First-principles data

According to HSE06, Fe3O4 [Imma] has a computed least direct gap of 0.98 eV.
At the r2SCAN level, HfZr3Cu2 [P4/mmm] shows a volume of 19.1 Å³/atom.
At the r²SCAN+rVV10 with HSE06 band edges level, the point defect Va_Sr in Sr4SbAsO [I4mm, tetragonal] (site 4b at 0 0.5 0.16) (remark: further charges may be stable) shows an emission width at 300 K (electron capture at charge -1) of 0.32 eV.
At the r²SCAN+rVV10 level, Re2AgO8 [P-1, triclinic] shows a field gradient Vzz (Ag) of -12.5 ×10²¹ V/m², a field gradient's asymmetry (Ag) of 0.07, a field gradient Vzz (Re) of 4.68 ×10²¹ V/m², a field gradient's asymmetry (Re) of 0.84, a quadrupole coupling size (Re) of 220 MHz and a highest NQR line (Re) of 59.6 MHz.
At the r2SCAN level, Sr6RhPt2 [P-31m] shows a states at the Fermi level per eV per atom of its element (Sr 4d) of 0.42, a states at the Fermi level per eV per atom of its element (Rh 4d) of 0.16 and a states at the Fermi level per eV per atom of its element (Pt 5d) of 0.048.
At the r2SCAN level, Ca4PtGa3 [Pmm2] shows a root mean square Fermi speed of 0.46 ×10⁶ m/s, a coupling weighted logarithmic mean phonon energy of 11 meV, a coupling weighted root mean square phonon energy of 14 meV, a lambda times mean square phonon energy of 76 meV², a phonon energy below which half of lambda lies of 11 meV and a highest phonon energy of 28 meV.
According to rMS-RPBEl, PtRh4 [R-3m, rhombohedral] (on the lattice of Rh4Ni) has a density of states within about 0.2 eV of the Fermi level of 1.153 states/eV per atom.
According to r²SCAN+SOC, PdSeO4 [C2/c] (remark: The undoped crystal's own electrons and holes change the coefficient by 10 μV/K or more up to 10¹⁸ per cm³ at 900 K, and the second set's often at heavier doping and lower temperature too. Those values hang on the gap, and on giving electrons and holes the same relaxation time. r2SCAN usually makes a gap too narrow. HSE06 gives these bands a gap of 3.26 eV; The holes are so heavy that they may hop rather than move in bands, which the calculation assumes) has a undoped conductivity over relaxation time (900 K) of 0.00058 ×10¹⁸ per Ω m s.
According to HSE06, AuAgPt2W2 [Imma, orthorhombic] (remark: doubtful: it includes the strain energy of another functional's geometry) has a formation energy of -0.14 eV/atom.
According to r²SCAN+SOC, conduction electrons in Pb5I2F8 [R3m, rhombohedral] has a Seebeck coefficient at 600 K (doping 1e+18 per cm³) of -679 μV/K, a Seebeck coefficient at 600 K (doping 1e+19 per cm³) of -480 μV/K, a Seebeck coefficient at 600 K (doping 1e+20 per cm³) of -281 μV/K and a Seebeck coefficient at 600 K (doping 1e+21 per cm³) of -81 μV/K.
According to r2SCAN, Pd5ZrSc4 [P4/mmm, tetragonal] has a computed band gap of 0.00 eV.
According to r²SCAN, at 300 K with vibrations, Ni19Ge12 [C2, monoclinic] has a volume at 300 K with vibrations by r2SCAN of 12.49 Å³ per atom.